formula	space group	method	result
tetragonal YCo2Ge2	I4/mmm	PET-OMat-S (machine-learned potential)	unit-cell volume 158.8 Å³; number of formula units Z 2
Cu3N	Pm-3m	r2SCAN0	unit cell volume (4 atoms) 54.76 Å³
monoclinic GaIn2BN4	Pm	SevenNet-0 (machine-learned potential)	unit cell volume 96.76 Å³; number of formula units Z 1
rhombohedral RbNdO2	R-3m	r²SCAN	cell volume V (hexagonal axes, Z = 3) 226.7 Å³
trigonal HfZr2CN2	P3m1	PET-OMAD-S (machine-learned potential)	cell volume 71.74 Å³; number of atoms in the cell 6; volume per atom 11.96 Å³
Au5Si	P-62m	r²SCAN	conventional cell volume (Z = 1) 102.8 Å³
ScPtPdIn	F-43m	GGA-PBEsol	unit cell volume (16 atoms) 273.5 Å³
cubic Sc2NiCu	Fm-3m	r²SCAN	volume of the unit cell 259.8 Å³; number of atoms in the cell 16